InSb₃O₆(PO₄)₂ in C2/m, #12
functional: r²SCAN+rVV10
E_form: -1.80 eV per atom

Y₃NbO₇ in Cmcm, #63
functional: SevenNet-l3i5 (machine-learned potential)
E_form: -3.26 eV per atom

Sr₃YAl₈ in P3m1, #156
functional: r²SCAN+SOC
E_form: -0.32 eV per atom

Cs2Sb in Pnma
functional: rev-vdW-DF2
E_form: -0.49 eV per atom

TbY₂Si₆ in R3̄m, #166
functional: GGA-PBEsol
remark: not the ground state
E_form: -0.65 eV per atom

CaMg2Cd2 in I4/mmm
functional: r²SCAN
E_form: -0.19 eV per atom

Li₂PbNpO₆ in R3, #146
functional: r²SCAN
E_form: -2.19 eV per atom

ZrTi₃Pb₂O₄ in Amm2, #38
functional: MACE-MPA-0 (machine-learned potential)
E_form: -1.95 eV per atom

Sr2C3 in Pnnm
functional: GGA-PBEsol
E_form: -0.04 eV per atom

strontium thiogallate (SrGa₂S₄) in Fddd, #70
functional: r²SCAN+rVV10
E_form: -1.39 eV per atom

Rb₆SrCl₈ in Fm3̄m, #225
functional: r²SCAN+rVV10
E_form: -2.39 eV per atom

Ag₇In₃ in C2/m, #12
functional: DFT-LDA
remark: doubtful: it includes the strain energy of another functional's geometry
E_form: -0.04 eV per atom

monoclinic Rb₂KScF₆
functional: r²SCAN
E_form: -3.57 eV per atom

Y3Ir in Cmcm
functional: r²SCAN
E_form: -0.60 eV per atom

Co₂Zn₃ in P4₁32, #213
functional: r²SCAN
E_form: -0.07 eV per atom

Ba₂SrAl₂N₄ in P2₁/c, #14
functional: r²SCAN
E_form: -1.15 eV per atom